hybrid DFT (HSE06) run on chalcopyrite-type ZGP finished: p-type Fermi surface complexity factor calculated with the HSE06 hybrid functional = 1.3, smallest eigenvalue of the HSE06 hole effective mass tensor = 0.38 m0, HSE06-calculated hole mass mh along the highest-mass direction = 0.44 m0, minimum vertical separation between the two highest valence bands near the VBM (HSE06) = 0.02 eV, assured HSE06 complexity factor for holes = 1.3, assured valence-band density of states effective mass at the HSE06 level = 0.49 m0